Q: What does r²SCAN+rVV10 give for the tetragonal tin(100)/rhombohedral Bi2GeTe4(0001) interface?
A: The closest atomic contact across the interface is 3.31 Å.

Task: estimate the r²SCAN+rVV10 result for ordered W0.75Mo0.25Se0.5S1.5 [P-6m2, #187].
Answer: me* 0.67 m_0

Q: What does r²SCAN+U give for Mn3 O14 Sb3 Y2 [C2/m, #12]?
A: The energy above hull (E_hull) is 9 meV atom⁻¹, the ρ is 5.84 g/cc and the formation energy with SOC is -2.361 eV/atom.

Task: estimate the EAM (force field) result for A15 Ta3Au (-0.5% uniaxial strain along [001]).
Answer: frequency of the lowest Γ-point optical mode (negative values denote imaginary frequencies) 64.07 cm⁻¹

Task: estimate the r2SCAN result for Al1 Cr3 Nb2 [R-3m, #166].
Answer: N_4d(EF) of Nb in states/(eV·Nb atom) 0.50, N_3d(EF) of Cr in states/(eV·Cr atom) 0.53 and N_3p(EF) of Al in states/(eV·Al atom) 0.14

Task: estimate the DD-RSH-CAM result for the H interstitial in Cu1 Mg1 P1 [Pnma, #62].
Answer: (+1/0) CTL above the VBM 0.50 eV and donor ionization energy (+1/0) 0.00 eV

Q: What does r²SCAN + SOC give for Co1 Ir9 Nb2 [P4/mmm, #123]?
A: The local orbital moment on Nb for spin quantisation along the c axis is -0.004 μ_B, the local orbital moment on Co for spin quantisation along the c axis is 0.090 μ_B and the orbital magnetic moment of cobalt with spins along the a axis is 0.083 μ_B.

Q: What does r2SCAN give for Al1 P2 Sc6 Se3 [C2/m, #12]?
A: The N_3d(EF) of Sc in states/(eV·Sc atom) is 0.48, the N_3p(EF) of Al in states/(eV·Al atom) is 0.37, the N_3p(EF) of P in states/(eV·P atom) is 0.049 and the N_4p(EF) of Se in states/(eV·Se atom) is 0.066.

Q: What does HSE06 give for MnCrS4 [C2/m]?
A: The calculated VBM–CBM gap is 0.0 eV.

Q: What does r2SCAN give for As4 Rh6 Zn1 [P-6m2, #187]?
A: The ρλ product along the least favorable axis is 30.0 ×10⁻¹⁶ Ω m².

Q: What does r2SCAN give for LaMn12 [I-4m2]?
A: The magnetic moment is 0.0 μ_B/atom.

Task: estimate the r²SCAN+rVV10 result for K1 Pd1 Se3 U1 [Cmcm, #63].
Answer: U spin moment magnitude (with SOC) 1.46 μ_B

Task: estimate the r²SCAN+rVV10 with HSE06 band edges result for a vertical PbFI/germanium monohydride heterostructure of monolayers.
Answer: band offset CBM(PbFI) − CBM(GeH) -1.03 eV

Q: What does r2SCAN give for Ag7 Br7 Cl2 O2 Y2 [I4/mmm, #139]?
A: The cell volume per atom is 22 Å^3/atom.

Task: estimate the HSE06 + SOC result for n-type conduction in ordered Sr0.2Ca0.8Se [C2/m, #12].
Answer: maximum power factor divided by relaxation time at 300 K 10 ×10¹⁰ W/(m K² s), maximum power factor divided by relaxation time at 600 K 29 ×10¹⁰ W/(m K² s) and maximum power factor divided by relaxation time at 900 K 50 ×10¹⁰ W/(m K² s)

Q: What does r2SCAN give for Cd2 Cu1 Ga1 Se4 [I-42m, #121]?
A: The 1D RMS atomic displacement (Cd, 0 K) is 4.6 pm and the 1D RMS atomic displacement (Cd, 300 K) is 13.3 pm.